First-principles data

crystal & space group & method & result \\
\hline
Ag4Sb3Te8 & C2/m, monoclinic & r2SCAN+rVV10 & cell volume 847.5 Å³; number of formula units Z 2; volume per atom 28.25 Å³ \\
CaMg7Sn4 & P-43m & PBE & conventional cell volume (12 atoms) 329.9 Å³ \\